First-principles data

At the r2SCAN+rVV10 level, tin(II) sulfide [Pmn2$_{1}$, #31] (remark: doubtful: it relaxed to a cell whose proportions differ from the given one's by over 8%) shows a volume of the unit cell of 106.3 Å³ and a number of formula units Z of 2.
At the r2SCAN level, La$_{2}$Ni$_{4}$RhB$_{4}$ [Fmmm, #69] shows a unit cell volume of 562.3 Å³ and a number of formula units Z of 4.
According to r2SCAN+D3(BJ), Mo$_{2}$Re$_{2}$SSe$_{7}$ [P3m1, #156] has a unit cell volume (12 atoms) of 239.5 Å³.
At the r2SCAN level, Rb$_{2}$BaCu$_{4}$O$_{8}$ [C2/m, #12] shows a cell volume V of 1013 Å³ and a number of formula units Z of 4.
At the PBEsol level, NbTa3Ru2 [Amm2] shows a unit cell volume of 193.4 Å³, a number of atoms in the cell of 12 and a volume per atom of 16.12 Å³.
According to PBEsol, In$_{2}$AuSb [Amm2, #38] has a unit-cell volume (8 atoms) of 205.0 Å³.
At the optB86b-vdW level, Li2MgZrO4 [I-4m2] shows a unit cell volume (Z = 2) of 158.9 Å³ and a volume per atom of 9.932 Å³.
At the SCAN level, TaNb$_{2}$W$_{3}$ [P4/mmm, #123] shows a conventional cell volume of 99.42 Å³ and a number of formula units Z of 1.
At the r2SCAN+D3(BJ) level, Ru2AgAu3O10 [Pmm2] shows a cell volume (16 atoms) of 232.6 Å³ and a volume per atom of 14.54 Å³.
According to PET-MAD-S 1.6 (machine-learned potential), silver antimony telluride [Cmmm, #65] has a unit cell volume of 223.6 Å³ and a number of formula units Z of 2.
At the rMS-RPBEl level, C40 niobium disilicide [P6$_{2}$22, #180] shows a unit cell volume (9 atoms) of 131.1 Å³ and a volume per atom of 14.56 Å³.
According to mBEEF, Ga$_{3}$GeCN$_{3}$ [Pm, #6] has a conventional cell volume of 91.59 Å³ and a number of atoms in the cell of 8.